We ran r2SCAN+rVV10 on the TaSe$_3$ (10$\bar{1}$)/PdSe (100) interface (remark: this method failed a lab check: work of separation) and found that its work of separation per unit area is 0.60 J/m2.